Simulation summary

Task: estimate the r²SCAN result for Tm6Zn23 in Fm-3m.
Answer: 11 component of the elastic stiffness tensor in Voigt notation 138 GPa, 12 component of the elastic stiffness tensor in Voigt notation 65.3 GPa and 44 component of the elastic stiffness tensor in Voigt notation 62.3 GPa

Q: What does r²SCAN give for Mg2Rh3Ge2 in R3m?
A: The 11 component of the elastic stiffness tensor in Voigt notation is 234 GPa, the 12 component of the elastic stiffness tensor in Voigt notation is 106 GPa, the 13 component of the elastic stiffness tensor in Voigt notation is 93.0 GPa, the 33 component of the elastic stiffness tensor in Voigt notation is 203 GPa, the 44 component of the elastic stiffness tensor in Voigt notation is 46.4 GPa and the 14 component of the elastic stiffness tensor in Voigt notation is 2.4 GPa.

Task: estimate the r²SCAN result for La3Au4Zn4 in Immm.
Answer: 11 component of the elastic stiffness tensor in Voigt notation 86.6 GPa, 12 component of the elastic stiffness tensor in Voigt notation 62.0 GPa, 13 component of the elastic stiffness tensor in Voigt notation 65.7 GPa, 22 component of the elastic stiffness tensor in Voigt notation 135 GPa, 23 component of the elastic stiffness tensor in Voigt notation 81.9 GPa and 33 component of the elastic stiffness tensor in Voigt notation 128 GPa

Task: estimate the r²SCAN result for LiPdH in P4/mmm.
Answer: 11 component of the elastic stiffness tensor in Voigt notation 261 GPa, 12 component of the elastic stiffness tensor in Voigt notation 66.6 GPa, 13 component of the elastic stiffness tensor in Voigt notation 35.7 GPa, 33 component of the elastic stiffness tensor in Voigt notation 98.9 GPa, 44 component of the elastic stiffness tensor in Voigt notation 28.3 GPa and 66 component of the elastic stiffness tensor in Voigt notation 23.1 GPa

Task: estimate the r2SCAN+rVV10 result for Ag3SbTe4 in Pmn21.
Answer: 11 component of the elastic stiffness tensor in Voigt notation 57.8 GPa, 12 component of the elastic stiffness tensor in Voigt notation 35.5 GPa, 13 component of the elastic stiffness tensor in Voigt notation 29.6 GPa, 22 component of the elastic stiffness tensor in Voigt notation 55.5 GPa, 23 component of the elastic stiffness tensor in Voigt notation 31.3 GPa and 33 component of the elastic stiffness tensor in Voigt notation 72.6 GPa

Q: What does r²SCAN give for AgF in P63/mmc?
A: The 11 component of the elastic stiffness tensor in Voigt notation is 73.5 GPa, the 12 component of the elastic stiffness tensor in Voigt notation is 58.7 GPa, the 13 component of the elastic stiffness tensor in Voigt notation is 82.9 GPa, the 33 component of the elastic stiffness tensor in Voigt notation is 157 GPa and the 44 component of the elastic stiffness tensor in Voigt notation is 15.6 GPa.

Task: estimate the r²SCAN result for PdAu3Zn in P-1.
Answer: 24 component of the elastic stiffness tensor in Voigt notation -7.2 GPa, 25 component of the elastic stiffness tensor in Voigt notation -1.8 GPa, 26 component of the elastic stiffness tensor in Voigt notation -0.5 GPa, 34 component of the elastic stiffness tensor in Voigt notation 6.5 GPa, 35 component of the elastic stiffness tensor in Voigt notation -3.8 GPa and 36 component of the elastic stiffness tensor in Voigt notation 12.5 GPa

Task: estimate the r2SCAN+rVV10 result for NaAlI4 in Pnma.
Answer: 11 component of the elastic stiffness tensor in Voigt notation 20.1 GPa, 12 component of the elastic stiffness tensor in Voigt notation 5.7 GPa, 13 component of the elastic stiffness tensor in Voigt notation 7.9 GPa, 22 component of the elastic stiffness tensor in Voigt notation 23.2 GPa, 23 component of the elastic stiffness tensor in Voigt notation 4.9 GPa and 33 component of the elastic stiffness tensor in Voigt notation 16.6 GPa

Task: estimate the r²SCAN result for Ba8MgIn2 in C2/m.
Answer: 11 component of the elastic stiffness tensor in Voigt notation 20.8 GPa, 12 component of the elastic stiffness tensor in Voigt notation 8.1 GPa, 13 component of the elastic stiffness tensor in Voigt notation 5.3 GPa, 22 component of the elastic stiffness tensor in Voigt notation 27.6 GPa, 23 component of the elastic stiffness tensor in Voigt notation 9.2 GPa and 33 component of the elastic stiffness tensor in Voigt notation 21.2 GPa

Task: estimate the r²SCAN result for ordered Sc2Ga2.5Al0.5 in P4/m.
Answer: 16 component of the elastic stiffness tensor in Voigt notation -0.5 GPa

Q: What does r2SCAN+rVV10 give for Sr3Ca2YTe6 in C2/m?
A: The 46 component of the elastic stiffness tensor in Voigt notation is -6.7 GPa.

Task: estimate the r²SCAN result for YTa2Al4 in I4/mmm.
Answer: 11 component of the elastic stiffness tensor in Voigt notation 223 GPa, 12 component of the elastic stiffness tensor in Voigt notation 96.2 GPa, 13 component of the elastic stiffness tensor in Voigt notation 63.9 GPa, 33 component of the elastic stiffness tensor in Voigt notation 269 GPa, 44 component of the elastic stiffness tensor in Voigt notation 87.4 GPa and 66 component of the elastic stiffness tensor in Voigt notation 122 GPa